Calculated properties

[r2SCAN shifted to the HSE06 gap] Na3O6RuZn2 (C2/m): calculated blueshift of the absorption onset from the bandgap = 0.04 eV, direct absorption edge (α = 10 μm⁻¹) = 2.73 eV, direct optical absorption coefficient α at λ = 589 nm = 0.00 per μm, limiting efficiency of a 0.5-micrometre-thick solar cell based on the direct absorption spectrum = 11.5 %
[r2SCAN+U shifted to the HSE06 gap] Mn2O8V3 (C2/m): calculated blueshift of the absorption onset from the bandgap = 0.15 eV, direct absorption edge (α = 10 μm⁻¹) = 2.74 eV, direct optical absorption coefficient α at λ = 589 nm = 0.00 per μm, limiting efficiency of a 0.5-micrometre-thick solar cell based on the direct absorption spectrum = 12.9 %